[DFT-r2SCAN] La3FeSb in P4mm, tetragonal: conventional cell volume (Z = 1) = 144.0 Å³, volume per atom = 28.80 Å³
[r2SCAN+rVV10] C14H16B2F4N4 in P21/c, monoclinic: unit cell volume = 712.0 Å³, number of atoms in the cell = 80
[rev-vdW-DF2] β-ZrNI: volume of the unit cell (hexagonal axes) = 378.0 Å³, number of formula units Z = 6, volume per atom = 21.00 Å³
[r2SCAN+rVV10] Ba2TeF2 in I4/mmm, tetragonal: unit cell volume = 263.8 Å³, number of formula units Z = 2, volume per atom = 26.38 Å³
[DFT-r2SCAN] BaTe3 in P-421m: cell volume (8 atoms) = 289.5 Å³, volume per atom = 36.19 Å³
[r2SCAN+rVV10] Mg2Au5P2 in P4/mmm, tetragonal: unit cell volume = 158.0 Å³, number of formula units Z = 1
[DFT-r2SCAN] La2Pt4Ga3Sn in P-4m2: unit-cell volume = 203.1 Å³, number of atoms in the cell = 10
[r2SCAN+rVV10] Ag3RuCl6 in P63/m, hexagonal: cell volume = 850.0 Å³, number of formula units Z = 4
[DFT-HSE06] NaBeP in P-6m2, hexagonal: volume of the unit cell (3 atoms) = 51.89 Å³
[DFT-r2SCAN] ScPt2Pb in Fm-3m, cubic: cell volume = 299.7 Å³, number of formula units Z = 4, volume per atom = 18.73 Å³
[DFT-PBEsol] In3Al2GaN6 in C2/m, monoclinic: unit cell volume = 254.5 Å³, number of formula units Z = 2
[SCAN] TiNbMoPt in F-43m, cubic: cell volume (16 atoms) = 254.3 Å³, volume per atom = 15.89 Å³
[DFT-r2SCAN] AlSc2N3 in I4/mmm: unit-cell volume (Z = 2) = 126.6 Å³
[DFT-PBEsol] W4TaMo3 in Pm, monoclinic: unit cell volume (8 atoms) = 128.2 Å³, volume per atom = 16.02 Å³
[PET-MAD-S 1.6+D3(BJ) (machine-learned potential)] AuC6F5 in Cmcm, orthorhombic: unit cell volume (48 atoms) = 626.4 Å³, volume per atom = 13.05 Å³
[DFT-r2SCAN] AgAuZn2 in I-4m2, tetragonal: conventional cell volume (8 atoms) = 124.8 Å³
[r2SCAN+rVV10] CuAlSeS in I212121: unit-cell volume (16 atoms) = 315.4 Å³
[OFR2] Sr2RuAlSe6 in Fm-3m, cubic: volume of the conventional unit cell = 960.3 Å³, number of formula units Z = 4
[DFT-r2SCAN] MnN in P63/mmc, hexagonal: volume of the unit cell = 36.92 Å³, number of formula units Z = 2, volume per atom = 9.230 Å³
[PET-OMAD-S (machine-learned potential)] Ca3CdRu2Zn6 in R3m, rhombohedral: volume of the unit cell (hexagonal axes, 36 atoms) = 626.8 Å³
[r2SCAN+U] Zn5Mn3O8 in Pm, monoclinic: unit cell volume = 198.1 Å³, number of formula units Z = 1, volume per atom = 12.38 Å³
[DFT-r2SCAN] Sc12ReCo2Si2Sb in Immm, orthorhombic: unit-cell volume (36 atoms) = 734.8 Å³, volume per atom = 20.41 Å³
[B3LYP] Ba2YCu3O7 in Pmmm: unit cell volume = 180.7 Å³, number of formula units Z = 1, volume per atom = 13.90 Å³
[PET-OMat-S (machine-learned potential)] Sr2Cu2GeSi in P4mm, tetragonal: unit cell volume = 134.3 Å³, number of formula units Z = 1
[BEEF-vdW] MgGaPd2 in Fm-3m, cubic: cell volume V = 251.0 Å³, number of formula units Z = 4
[PET-OMat-S (machine-learned potential)] Zr2IrNi3 in R-3m, rhombohedral: conventional cell volume (hexagonal axes) = 265.1 Å³, number of formula units Z = 3
[r2SCAN+U] Ca2FeSbO6 in I4/m, tetragonal: unit cell volume (20 atoms) = 234.8 Å³
[DFT-PBEsol] SrMn2H6 in P6/mmm, hexagonal: cell volume (9 atoms) = 85.22 Å³
[r2SCAN+rVV10] Bi2Sn2Te5 in P-3m1, trigonal: unit cell volume (9 atoms) = 301.9 Å³
[MACE-MPA-0+D3(BJ) (machine-learned potential)] AgH4BiO4 in P2/m, monoclinic: unit cell volume = 111.2 Å³, number of formula units Z = 1
[DFT-r2SCAN] Zr6Be7B16 in R-3m, rhombohedral: volume of the unit cell (hexagonal axes, 87 atoms) = 789.1 Å³, volume per atom = 9.070 Å³
[DFT-r2SCAN] MgZn2BeS4 in Pc, monoclinic: cell volume (16 atoms) = 302.4 Å³, volume per atom = 18.90 Å³